Within r²SCAN+rVV10, Co2FeAl (110) (Fm-3m) grown on SiB3 (110) (Imma) is found to have a d_min (film–substrate) of 1.99 angstrom and an interfacial dipole of 0.64 eV.
Within r²SCAN+rVV10, GeO2 (10-10) (P3_121) grown on CaPtF6 (01-12) (R-3) is found to have a d_min (film–substrate) of 1.87 angstrom.
CoSi (110) (P2_13) grown on BaSrTi2O6 (100) (I4mm) [perovskite (110)] was studied in r²SCAN+rVV10, where its d_min (film–substrate) equals 1.63 angstrom and its interfacial dipole equals 1.39 eV.
Within r²SCAN+rVV10, Yb (100) (Fm-3m) grown on RbLaO2 (10-14) (R-3m) is found to have a d_min (film–substrate) of 2.26 angstrom and an interfacial dipole of 2.92 eV.
Within r²SCAN+rVV10, Ni5Ge3 (100) (C2) grown on KDyS2 (0001) (R-3m) is found to have a d_min (film–substrate) of 3.13 angstrom and an interfacial dipole of 2.76 eV.
CoSb3 (110) (Im-3) grown on Ga4GeO8 (001) (C2/m) was studied in r²SCAN+rVV10, where its d_min (film–substrate) equals 1.97 angstrom.
Within r²SCAN+rVV10, P-6m2 LiPd(0001) on I4/mmm Ba2ZrS4(001) is found to have a d_min (film–substrate) of 2.43 angstrom and an interfacial dipole of 1.78 eV.
Within r²SCAN+rVV10, Fm-3m Pb(110) on Ia-3d Y3Al5O12(110) is found to have a d_min (film–substrate) of 2.16 angstrom.